DFT results

AlMnSi (space group P4/nmm, No. 129) | PBEsol | total spin moment 1.60 μB/formula unit
L12 PtFe3 (space group Pm-3m) | PBEsol | magnetic moment 8.07 μB/formula unit
Pb2Fe5Ge (space group I4/mmm, No. 139) | rMS-RPBEl (remark: another spin order may be lower) | magnetic moment 10.98 μB per formula unit
ZnMnY2C (space group P4/mmm, No. 123) | HSE06 (remark: doubtful: it relaxed to a cell whose proportions differ from the given one's by over 8%; other calculations of this phase find no net moment) | total magnetic moment per formula unit 3.44 μ_B
ZrBa2CsS4F (space group I4/mcm, No. 140) | r2SCAN | magnetic moment 0.00 μB/formula unit
Sr2I3Br (space group Pmc21) | r2SCAN+rVV10 | total magnetic moment 0.00 μB/formula unit
RuNi8 (space group I4/mmm, No. 139) | r2SCAN | net moment per formula unit 7.81 μB
Be4ZnPoTe4 (space group R3m, No. 160) | r2SCAN+rVV10 | total spin moment per formula unit 0.00 μB
Ba3AlP3 (space group Cmce) | r2SCAN+rVV10 | total spin moment 0.00 μB/formula unit
HfGeS3 (space group Pnma, No. 62) | r2SCAN+rVV10 | net magnetic moment 0.00 μB/formula unit
Al2Ni9Ge (space group P4/mmm, No. 123) | PBE | net moment per formula unit 0.00 μB
marcasite FeS2 (space group Pnnm) | r2SCAN | net moment 0.00 μB/formula unit